Q: What does r2SCAN+rVV10 give for tantalum hemicarbide (10-10) with a titanium disilicide (010) [Cmcm] overlayer?
A: The ideal work of separation (W<sub>sep</sub>) is 4.86 J/m^2, the minimum distance across the interface d<sub>min</sub> is 2.47 angstrom and the work function of the film minus that of the substrate is 0.90 eV.